First-principles data

tetragonal calcium titanate in #140, uniaxial strain ε = +1.5% along [110]
functional: DFT (PBEsol)
calculated minimum direct energy gap: 2.328 eV
experimental value: unstrained CaTiO3 (orthorhombic perovskite, Pnma): smallest direct gap = 3.5 eV (Gamma-Gamma, approximate)

ordered Hg0.2Zn0.8S in #82
functional: hybrid DFT (HSE06)
calculated minimum direct energy gap: 2.547 eV
hole effective mass m_h* harmonically averaged over directions: 0.376 m0

TiSiC2 in #186, -4.5% biaxial strain in (10-10), no Poisson relaxation
functional: DFT (r2SCAN)
calculated minimum direct energy gap: 1.095 eV

BiSbIn2O6 in Pmn21, -1% uniaxial strain along [001]
functional: DFT (PBEsol)
calculated minimum direct energy gap: 2.056 eV